First-principles data

Calculations on MgMoN2 [P63/mmc, hexagonal] with MS2 yield a unit cell volume (8 atoms) of 76.86 Å³ and a volume per atom of 9.607 Å³.
With HSE06, we obtain for HfZrNi4Al2 [P-6m2] a unit-cell volume of 114.6 Å³, a number of atoms in the cell of 8 and a volume per atom of 14.33 Å³.
With r²SCAN, we obtain for ZrFe4As2 [P42/mnm, tetragonal] a conventional cell volume of 197.5 Å³ and a number of atoms in the cell of 14.
Calculations on LiLuPdGe [F-43m] with HSE06 yield a cell volume (16 atoms) of 264.0 Å³ and a volume per atom of 16.50 Å³.
With HSE06, we obtain for Ga5ScN6 [Pmm2] a volume of the conventional unit cell of 142.4 Å³, a number of atoms in the cell of 12 and a volume per atom of 11.87 Å³.
Calculations on SmCu2Sn2 [P4/nmm, tetragonal] with PBEsol yield a cell volume of 205.6 Å³ and a number of atoms in the cell of 10.
Calculations on BaZn(CO3)2 [R-3, rhombohedral] with r²SCAN yield a unit cell volume (hexagonal axes) of 372.0 Å³, a number of atoms in the cell of 30 and a volume per atom of 12.40 Å³.
Calculations on SiO2 [Ibam, orthorhombic] with PBEsol yield a cell volume V of 481.6 Å³ and a number of formula units Z of 12.